First-principles data

According to r²SCAN, MgRh2Zn8 in C2/m has an imaginary part of the interband dielectric function at 0.5 eV of 76, an imaginary part of the interband dielectric function at 0.75 eV of 57, an imaginary part of the interband dielectric function at 1 eV of 45, an imaginary part of the interband dielectric function at 1.25 eV of 32, an imaginary part of the interband dielectric function at 1.5 eV of 23 and an imaginary part of the interband dielectric function at 2 eV of 17.
At the r²SCAN level, Ho4NiB14 in P4/mnc shows an imaginary part of the interband dielectric function at 0.5 eV of 84, an imaginary part of the interband dielectric function at 0.75 eV of 39, an imaginary part of the interband dielectric function at 1 eV of 22, an imaginary part of the interband dielectric function at 1.25 eV of 17, an imaginary part of the interband dielectric function at 1.5 eV of 17 and an imaginary part of the interband dielectric function at 2 eV of 13.
At the r²SCAN level, BaN3Zr2 in Immm shows an imaginary part of the interband dielectric function at 0.5 eV of 3.2, an imaginary part of the interband dielectric function at 0.75 eV of 3.1, an imaginary part of the interband dielectric function at 1 eV of 5.8, an imaginary part of the interband dielectric function at 1.25 eV of 7.0, an imaginary part of the interband dielectric function at 1.5 eV of 7.8 and an imaginary part of the interband dielectric function at 2 eV of 4.0.
At the r²SCAN level, Ba2In3Al5 in P-4m2 shows an imaginary part of the interband dielectric function at 0.5 eV of 30, an imaginary part of the interband dielectric function at 0.75 eV of 31, an imaginary part of the interband dielectric function at 1 eV of 22, an imaginary part of the interband dielectric function at 1.25 eV of 20, an imaginary part of the interband dielectric function at 1.5 eV of 27 and an imaginary part of the interband dielectric function at 2 eV of 31.
According to r²SCAN, CTe3Ti3 in P21/m has an imaginary part of the interband dielectric function at 3 eV of 11 and an imaginary part of the interband dielectric function at 5 eV of 8.3.
According to r²SCAN, Ti5ZnSb3 in P63/mcm has an imaginary part of the interband dielectric function at 0.5 eV of 67, an imaginary part of the interband dielectric function at 0.75 eV of 49, an imaginary part of the interband dielectric function at 1 eV of 41, an imaginary part of the interband dielectric function at 1.25 eV of 26, an imaginary part of the interband dielectric function at 1.5 eV of 24 and an imaginary part of the interband dielectric function at 2 eV of 15.
At the r²SCAN+rVV10 level, Sr3Rh in Cmcm shows an imaginary part of the interband dielectric function at 0.5 eV of 35, an imaginary part of the interband dielectric function at 0.75 eV of 32, an imaginary part of the interband dielectric function at 1 eV of 23, an imaginary part of the interband dielectric function at 1.25 eV of 17, an imaginary part of the interband dielectric function at 1.5 eV of 17 and an imaginary part of the interband dielectric function at 2 eV of 11.
At the r²SCAN level, PPd8Zn2 in P4/mmm shows an imaginary part of the interband dielectric function at 3 eV of 12 and an imaginary part of the interband dielectric function at 5 eV of 5.2.
According to r²SCAN, AgAl3Mg2 in P63/mmc has an imaginary part of the interband dielectric function at 0.5 eV of 114, an imaginary part of the interband dielectric function at 0.75 eV of 111, an imaginary part of the interband dielectric function at 1 eV of 69, an imaginary part of the interband dielectric function at 1.25 eV of 53, an imaginary part of the interband dielectric function at 1.5 eV of 43 and an imaginary part of the interband dielectric function at 2 eV of 28.
According to r²SCAN, As2Ni2Sr in P4/nmm has an imaginary part of the interband dielectric function at 3 eV of 6.1 and an imaginary part of the interband dielectric function at 5 eV of 7.5.
At the r²SCAN+rVV10 level, AuIr2Te4 in Fd-3m shows an imaginary part of the interband dielectric function at 3 eV of 14 and an imaginary part of the interband dielectric function at 5 eV of 9.9.
At the r²SCAN level, Er3P4Pd7 in C2/m shows an imaginary part of the interband dielectric function at 0.5 eV of 45, an imaginary part of the interband dielectric function at 0.75 eV of 30, an imaginary part of the interband dielectric function at 1 eV of 26, an imaginary part of the interband dielectric function at 1.25 eV of 21, an imaginary part of the interband dielectric function at 1.5 eV of 18 and an imaginary part of the interband dielectric function at 2 eV of 14.
According to r²SCAN, Pt5Ta3 in P4/mmm has an imaginary part of the interband dielectric function at 0.5 eV of 54, an imaginary part of the interband dielectric function at 0.75 eV of 29, an imaginary part of the interband dielectric function at 1 eV of 16, an imaginary part of the interband dielectric function at 1.25 eV of 14, an imaginary part of the interband dielectric function at 1.5 eV of 13 and an imaginary part of the interband dielectric function at 2 eV of 14.
According to r²SCAN, Ni2NbIn in Fm-3m has an imaginary part of the interband dielectric function at 3 eV of 34 and an imaginary part of the interband dielectric function at 5 eV of 7.7.
According to r²SCAN, CuPd5Ti2 in I4/mmm has an imaginary part of the interband dielectric function at 3 eV of 21 and an imaginary part of the interband dielectric function at 5 eV of 6.0.
According to r²SCAN, CaGa3Zn in I4mm has an imaginary part of the interband dielectric function at 3 eV of 25 and an imaginary part of the interband dielectric function at 5 eV of 5.6.